First-principles data

crystal, space group, method, result
ferroelectric lithium niobate, "R3c, No. 161", PET-MAD-S 1.6 (machine-learned potential), "volume of the conventional unit cell (hexagonal axes, Z = 6) 316.0 Å³; volume per atom 10.53 Å³"
Cd2Zn2SeTe3, P-4m2, r2SCAN meta-GGA, volume of the conventional unit cell 241.3 Å³; number of atoms in the cell 8; volume per atom 30.16 Å³